{"compound": "ordered InP0.5Sb0.5", "space_group": "R3m", "system": "same cell size and shape as In2AsSb", "method": "DFT-r2SCAN", "wavenumber of the lowest-lying optical phonon at the Brillouin zone centre (negative if imaginary) [cm^-1]": 32.35}